Calculated properties

formula; symmetry; case; functional; surface ionization energy [eV]
Y2Cu2O5 (001); Pna2_1; half a plane of O termination above Cu, from the bulk band edges; HSE06; 6.64
BaAgSeF (100); P4/nmm; BaAgSeF termination above BaAgSeF, from the bulk band edges; HSE06; 4.50
La2Zn2SbAsO2 (102); P4mm; Zn termination above O and As, from the bulk band edges; r2SCAN; 3.86
K2HgSnSe4 (100); I-42m; -; r2SCAN; 5.86